First-principles data

Q: What does r2SCAN+U give for natrochalcite-type NaNi2H3S2O10?
A: The E_hull is 0.0 meV/atom and the density ρ is 3.46 g/cc.